Calculated properties

formula  space group  theory  isochoric heat capacity at 298 K from r2SCAN harmonic lattice dynamics [J/(mol K)]
FeCoB2  Pmc21  r²SCAN, harmonic, at constant volume  71.2